Computed values

According to r2SCAN, rhombohedral Lu3Re7B2 [R-3m] has a conventional cell volume (hexagonal axes) of 567.7 Å³ and a number of formula units Z of 3.